Computed values

crystal, symmetry, theory, remark, result
FeAuF6 (iron gold fluoride), "P-1, no. 2", r2SCAN+U, -, unit-cell volume (Z = 1) 110.2 Å³
VMnNi2 intermetallic, "I4/mmm, no. 139", r2SCAN, doubtful, unit-cell volume 93.26 Å³; number of atoms in the cell 8
WV2 intermetallic, "I41/amd, no. 141", SevenNet-0 (machine-learned potential), -, unit-cell volume (Z = 4) 171.0 Å³
hexagonal lanthanum oxysulphide, -, r2SCAN, -, unit-cell volume (Z = 1) 99.20 Å³
TlScSe2 (thallium scandium selenide), "R-3m, no. 166", r2SCAN, -, "unit-cell volume (hexagonal axes, Z = 3) 314.6 Å³; volume per atom 26.22 Å³"
LuCCl, C2/m, r2SCAN+rVV10, -, unit-cell volume 220.4 Å³; number of atoms in the cell 12
Hf2ZrTiSe8 (hafnium zirconium titanium selenide), "P2, no. 3", r2SCAN+D3(BJ), -, unit-cell volume 292.8 Å³; number of formula units Z 1
Ga2AsSb, "P3m1, no. 156", PBEsol, -, unit-cell volume 307.2 Å³; number of formula units Z 3; volume per atom 25.60 Å³
Ba2CuP2O8, "C2/m, no. 12", PBEsol, not the ground state, unit-cell volume (26 atoms) 409.7 Å³
Li2TiCl6 (lithium titanium chloride), "P-31m, no. 162", vdW-DF-C09, -, unit-cell volume 179.5 Å³; number of formula units Z 1; volume per atom 19.94 Å³
HgZn4As3 (mercury zinc arsenide), "P4/mmm, no. 123", PBEsol, -, unit-cell volume (8 atoms) 161.3 Å³; volume per atom 20.16 Å³
CrMoN2 (chromium molybdenum nitride), "P-3m1, no. 164", PBE, doubtful, unit-cell volume 36.57 Å³; number of formula units Z 1
Gd2NdAl12 intermetallic, "Immm, no. 71", PBE+U, -, unit-cell volume 612.3 Å³; number of formula units Z 2; volume per atom 20.41 Å³
monoclinic TlGaSe2, C2/c, PBE+D3, D3 may have made this false; it relaxed far from the starting structure, unit-cell volume (Z = 16) 1830 Å³
Fe2Ni5Zn intermetallic, "I4/mmm, no. 139", PBEsol, -, unit-cell volume (Z = 2) 173.2 Å³
Mg4As2Te, P4/mmm, PBEsol, -, unit-cell volume (7 atoms) 172.6 Å³
Cr4Sn intermetallic, "I4/m, no. 87", HSE06, -, unit-cell volume (10 atoms) 127.8 Å³
palladium monoselenide (PdSe), "P63mc, no. 186", PBE, -, unit-cell volume 90.95 Å³; number of formula units Z 2
NaLi3Au4Br8, R-3m, PET-MAD-S 1.6 (machine-learned potential), -, "unit-cell volume (hexagonal axes, 48 atoms) 1340 Å³"
ordered Ta1.5Nb0.5O5, "Cm, no. 8", LDA, -, unit-cell volume (28 atoms) 376.6 Å³; volume per atom 13.45 Å³
TiSn2O6, P-421m, r2SCAN, -, unit-cell volume (18 atoms) 207.5 Å³
Th2BrCl7, P1, r2SCAN+rVV10, -, unit-cell volume 270.1 Å³; number of atoms in the cell 10; volume per atom 27.01 Å³
Dy5Os2O12, C2/m, r2SCAN, -, unit-cell volume 496.3 Å³; number of formula units Z 2
Ag2HgSI2, "Cmc21, no. 36", rev-vdW-DF2, -, unit-cell volume (24 atoms) 748.8 Å³; volume per atom 31.20 Å³
LiPtGa2 intermetallic, "Fm-3m, no. 225", PBEsol, -, unit-cell volume (Z = 4) 225.6 Å³; volume per atom 14.10 Å³
Sr3CoPtO6, R-3c, PBEsol, -, "unit-cell volume (hexagonal axes, 66 atoms) 875.3 Å³"
Zn3In2O6 (zinc indium oxide), "P1, no. 1", r2SCAN, -, unit-cell volume (Z = 4) 554.0 Å³; volume per atom 12.59 Å³
MoSi5C6, "P3m1, no. 156", GFN1-xTB (tight binding), -, unit-cell volume 141.0 Å³; number of atoms in the cell 12
HfSe2I2, C2/m, r2SCAN+rVV10, -, unit-cell volume (20 atoms) 645.4 Å³
RbAlBiH (rubidium aluminum bismuth hydride), "P3m1, no. 156", MS2, -, unit-cell volume (4 atoms) 113.0 Å³
CaTiCu2Ge (calcium titanium copper germanide), "I-4m2, no. 119", HSE06, -, unit-cell volume 178.9 Å³; number of atoms in the cell 10
Fe2CoPt3 intermetallic, "Cmmm, no. 65", PBEsol, -, unit-cell volume 318.9 Å³; number of formula units Z 4